Within r2SCAN+rVV10, BaF2 (110) grown on BeAl2O4 (010) is found to have a work of separation of 1.04 J/m², a shortest distance across of 1.77 Å and an interface dipole of -1.51 eV.
Within r2SCAN+rVV10, Bi2Te2S (0001) grown on Ca2ZnN2 (001) is found to have a work of separation of 0.52 J/m² and a shortest distance across of 3.20 Å.